DFT results

Crystal & Space group & System & Method & Result \\
\hline
TaAl$_{3}$ (tantalum trialuminide) & I4/mmm & - & r²SCAN & partial DOS of Ta 5d states at E$_{F}$ per eV and Ta atom 0.75; partial DOS of Al 3p states at E$_{F}$ per eV and Al atom 0.13 \\
Ti$_{3}$Se$_{5}$ & C2/c & [010] axis strained by +3.6%, remaining dimensions unchanged & GFN1-xTB (tight binding) & average DOS within approximately ±0.4 eV of the Fermi level 2.498 states/eV per atom \\
IrLaSbO$_{6}$ & P312 & constrained to the LaTaSbO$_{6}$ lattice & r²SCAN & mean distance to the closest neighbouring atom 2.083 Å; average nearest-neighbor distance at the 6-coordinate Ir site 2.038 Å \\
Ru$_{4}$ThP$_{12}$ & Im$\bar{3}$ & evaluated at temperature T = 300 K & r²SCAN & frequency below which phonons contribute 50% of κ$_{L}$ 119 cm-1; frequency below which phonons contribute 90% of κ$_{L}$ 230 cm-1 \\